Q: What does r²SCAN+rVV10 with HSE06 band edges give for MgAl2S4 on ZrSe3?
A: The CBM of MgAl₂S₄ relative to ZrSe₃ is 1.643 eV.

Q: What does r²SCAN+rVV10 with HSE06 band edges give for the PtTeS/PtTeSe vdW heterojunction?
A: The CBM of PtTeS relative to PtTeSe is -0.571 eV.

Q: What does r²SCAN+rVV10 with HSE06 band edges give for SnO on WSSe?
A: The CBM of SnO relative to WSSe is 1.15 eV.

Q: What does r²SCAN+rVV10 with HSE06 band edges give for the MoₓW₁₋ₓTe₂ (x = 0.5)/MoS₂ vdW heterojunction?
A: The CBM of Mo₀.₅W₀.₅Te₂ relative to MoS₂ is 0.470 eV.

Task: estimate the r²SCAN+rVV10 with HSE06 band edges result for the HfNCl/MgAl₂S₄ vdW heterojunction.
Answer: CBM of HfNCl relative to MgAl₂S₄ -1.19 eV

Q: What does r²SCAN+rVV10 with HSE06 band edges give for the MoSTe/WTeSe vdW heterojunction?
A: The CBM of MoSTe relative to WTeSe is 0.588 eV.

Task: estimate the r²SCAN+rVV10 with HSE06 band edges result for the GeI₂/MoO₃ vdW heterojunction (remark: unreliable, as it has next to no gap).
Answer: CBM of GeI₂ relative to MoO₃ 1.96 eV

Q: What does r²SCAN+rVV10 with HSE06 band edges give for the CF/MoSi₂N₄ vdW heterojunction?
A: The CBM of CF relative to MoSi₂N₄ is -0.608 eV.

Task: estimate the r²SCAN+rVV10 with HSE06 band edges result for the LaOI/MoₓW₁₋ₓS₂ (x = 0.5) vdW heterojunction.
Answer: CBM of LaOI relative to Mo₀.₅W₀.₅S₂ 1.51 eV

Task: estimate the r²SCAN+rVV10 with HSE06 band edges result for MgBr2 on MoSeTe.
Answer: CBM of MgBr₂ relative to MoSeTe 1.22 eV

Task: estimate the r²SCAN+rVV10 with HSE06 band edges result for SnO on SnS2.
Answer: CBM of SnO relative to SnS₂ 2.71 eV

Q: What does r²SCAN+rVV10 with HSE06 band edges give for the MoₓW₁₋ₓS₂ (x = 0.25)/HfSeS vdW heterojunction?
A: The CBM of Mo₀.₂₅W₀.₇₅S₂ relative to HfSeS is 0.793 eV.

Task: estimate the r²SCAN+rVV10 with HSE06 band edges result for the ScOBr/MoₓW₁₋ₓS₂ (x = 0.25) vdW heterojunction.
Answer: CBM of ScOBr relative to Mo₀.₂₅W₀.₇₅S₂ 0.635 eV

Q: What does r²SCAN+rVV10 with HSE06 band edges give for WSe2 on ZrSe3?
A: The CBM of WSe₂ relative to ZrSe₃ is 1.033 eV.

Task: estimate the r²SCAN+rVV10 with HSE06 band edges result for the ZrSe₃/PtTe₂ vdW heterojunction (remark: unreliable, as it has next to no gap).
Answer: CBM of ZrSe₃ relative to PtTe₂ -0.505 eV

Task: estimate the r²SCAN+rVV10 with HSE06 band edges result for ZrSeS on Mo0.5W0.5Se2.
Answer: CBM of ZrSeS relative to Mo₀.₅W₀.₅Se₂ -1.137 eV

Task: estimate the r²SCAN+rVV10 with HSE06 band edges result for the PtTe₂/PtSe₂ vdW heterojunction.
Answer: CBM of PtTe₂ relative to PtSe₂ 0.027 eV

Task: estimate the r²SCAN+rVV10 with HSE06 band edges result for PtS2 on ZrNBr.
Answer: CBM of PtS₂ relative to ZrNBr 0.165 eV

Q: What does r²SCAN+rVV10 with HSE06 band edges give for Sb2Te2Se on SiH?
A: The CBM of Sb₂Te₂Se relative to SiH is -1.780 eV.

Q: What does r²SCAN+rVV10 with HSE06 band edges give for the MgAl₂Se₄/MoSi₂N₄ vdW heterojunction?
A: The CBM of MgAl₂Se₄ relative to MoSi₂N₄ is 0.346 eV.

Q: What does r²SCAN+rVV10 with HSE06 band edges give for the antimonene/PtS₂ vdW heterojunction?
A: The CBM of antimonene relative to PtS₂ is 0.685 eV.